DFT results

C17H16ClN3O2 (P-1) | r²SCAN+rVV10 | E_hull 251 meV atom⁻¹ | cohesive energy of the solid 4.98 eV atom⁻¹ | theoretical density 1.48 g/cm^3